Calculated properties

Compound  Space group  System  Method  Remark  Minimum swap energy ΔE_swap over pairs of unlike atoms [eV]
La2AsN  P21/m  elements: metals  r2SCAN meta-GGA  another defect is cheaper  4.76
D019 WIr3  P63/mmc, #194  -  r2SCAN meta-GGA  -  1.57